Simulation summary

r2SCAN predicts that intermetallic V₂Mo₃Ru [I4₁/amd, no. 141] has a V-3d N(E_F) per eV per V atom of 0.68, a Mo-4d N(E_F) per eV per Mo atom of 0.50 and a Ru-4d N(E_F) per eV per Ru atom of 0.49.
r2SCAN predicts that the (110) surface of intermetallic Co₄CuGa₅ [P4/mmm, no. 123] (8.0 Å film) has a mean distance to the closest neighbouring atom of 2.447 angstrom, a geometric slab thickness excluding atomic radii of 6.559 angstrom and a shortest interatomic distance of 2.399 angstrom.
r2SCAN predicts that Ti6PtZn [Pm-3] has a modulus of rigidity (G) of 58 GPa and a modulus of elasticity in tension of 152 GPa.
r2SCAN predicts that intermetallic NbCr₄Sn [F4̄3m, no. 216] has a computed E_g (with SOC) of 0.00 eV.
r2SCAN+rVV10 predicts that rubidium potassium tin iodide (Rb₃K₃SnI₈) [R3̄m, no. 166] has a V/N of 47.7 Å³/atom.
r2SCAN predicts that NaTl2Rh3O8 [R3m] has a spectral position of the reflectivity minimum of 720 nm and a reflectance at the local minimum of the reflection spectrum of 12 %.
r2SCAN+U predicts that NiSe3O9 [Cc] has an energy offset ΔE to the next same-spin valence band of 0.05 eV.
r2SCAN with HSE06 band edges gives an O vacancy defect in lithium tantalum oxide (LiTa₃O₈) [C2/c, no. 15] (site 8f at 0.15 0.05 0.06, in the growth that favours it most) (remark: further charges may be stable) a defect formation energy E^f for a mid-gap Fermi level of -0.98 eV.